DFT-r2SCAN gives tetragonal Au3Ba2PdSn4 (No. 115) a formation energy relative to the convex hull of 5 meV atom⁻¹, a cohesion energy of 3.81 eV per atom, a density of states at the Fermi level of 0.47 per eV per atom, an unenhanced Sommerfeld coefficient γ of 11.1 mJ/(mol K²), a D_calc of 9.29 g/cm³ and a formation enthalpy with spin-orbit coupling of -0.674 eV per atom.
DFT-PBEsol gives trigonal C3Si2Ti (No. 156) an entropy at 298.15 K of 67.68 J/(mol K).
PBEsol+DMFT predicts that monoclinic CdCo2Ge2 (No. 12) has a linear specific heat coefficient γ of 11.475 mJ/(mol K²).
DFT-r2SCAN predicts that CrNi4Cu (P4/mmm) has a formation energy relative to the convex hull of 42 meV atom⁻¹, a cohesion energy of 4.29 eV per atom, a density of states at the Fermi level of 1.07 per eV per atom, an unenhanced Sommerfeld coefficient γ of 15.12 mJ/(mol K²) and a D_calc of 8.84 g/cm³.
PBEsol+DMFT gives MoIrSi (P-62m) a linear specific heat coefficient γ of 7.968 mJ/(mol K²).
DFT-r2SCAN predicts that monoclinic CLa6Zn2 (No. 14) has a formation energy relative to the convex hull of 32 meV atom⁻¹, a cohesion energy of 4.00 eV per atom, a density of states at the Fermi level of 0.76 per eV per atom, an unenhanced Sommerfeld coefficient γ of 16.20 mJ/(mol K²) and a D_calc of 6.00 g/cm³.
a learned potential, harmonic, at constant volume, without any electrons' part, on a structure that the potential relaxed and DFT didn't predicts that CuGa4 (I4/mmm) has a MLIP harmonic C_V(298 K) of 120.0 J/(mol K).
PBEsol+DMFT predicts that hexagonal As4MgNi6 (No. 187) has a linear specific heat coefficient γ of 15.88 mJ/(mol K²).
r²SCAN+rVV10 gives GeNb2Se6 (C2/m) a formation energy relative to the convex hull of 122 meV atom⁻¹, a cohesion energy of 4.41 eV per atom, a density of states at the Fermi level of 0.37 per eV per atom, an unenhanced Sommerfeld coefficient γ of 7.83 mJ/(mol K²) and a D_calc of 5.87 g/cm³.
r²SCAN+rVV10 gives orthorhombic CeCsPdTe3 (No. 63) a formation energy relative to the convex hull of 104 meV atom⁻¹, a cohesion energy of 3.99 eV per atom, a density of states at the Fermi level of 0.60 per eV per atom, an unenhanced Sommerfeld coefficient γ of 8.46 mJ/(mol K²), a D_calc of 6.10 g/cm³ and a formation enthalpy with spin-orbit coupling of -1.142 eV per atom.
DFT-r2SCAN predicts that tetragonal AlCu3 (No. 139) has a lowest zone-center optical phonon frequency (negative if imaginary) of 153.7 1/cm, a mean coefficient of linear thermal expansion at room temperature of 14.10 10⁻⁶/K, a Grüneisen coefficient at a temperature of 300 K of 1.985, a C_p at room temperature of 95.56 J/(mol K) and an entropy at 298.15 K of 119.96 J/(mol K). Measurements on AlCu3 (phase not stated) find a heat capacity of 96.4 J/(mol K) (298 K).
DFT-r2SCAN predicts that tetragonal NiP2RuY (No. 119) has a formation energy relative to the convex hull of 96 meV atom⁻¹, a cohesion energy of 5.39 eV per atom, a density of states at the Fermi level of 0.54 per eV per atom, an unenhanced Sommerfeld coefficient γ of 6.30 mJ/(mol K²) and a D_calc of 6.99 g/cm³.
DFT-r2SCAN gives tetragonal Ge2Ni9W (No. 123) a formation energy relative to the convex hull of 37 meV atom⁻¹, a cohesion energy of 4.95 eV per atom, a density of states at the Fermi level of 0.80 per eV per atom, an unenhanced Sommerfeld coefficient γ of 22.7 mJ/(mol K²), a D_calc of 10.54 g/cm³ and a formation enthalpy with spin-orbit coupling of -0.148 eV per atom.
r²SCAN+U gives tetragonal CrHfNbO6 (No. 102) a vibrational entropy S_vib at T = 50 K of 9.0 J/(mol K), a vibrational entropy S_vib at T = 100 K of 35.1 J/(mol K), a vibrational entropy S_vib at T = 200 K of 99.9 J/(mol K), a vibrational entropy S_vib at T = 298 K of 159.3 J/(mol K), a vibrational entropy S_vib at T = 600 K of 292.5 J/(mol K) and a vibrational entropy S_vib at T = 1000 K of 401.4 J/(mol K).
DFT-r2SCAN predicts that Ba2CaIrO6 (Fm-3m) has a vibrational entropy S_vib at T = 50 K of 27 J/(mol K), a vibrational entropy S_vib at T = 100 K of 83 J/(mol K), a vibrational entropy S_vib at T = 200 K of 180 J/(mol K), a vibrational entropy S_vib at T = 298 K of 255 J/(mol K), a vibrational entropy S_vib at T = 600 K of 410 J/(mol K) and a vibrational entropy S_vib at T = 1000 K of 533 J/(mol K).
DFT-r2SCAN predicts that Co80Nb20 glass (remark: a learned potential made the glass) has a vibrational entropy S_vib at room temperature of 3.70 k_B per atom and a zero-point energy of 34.6 meV atom⁻¹.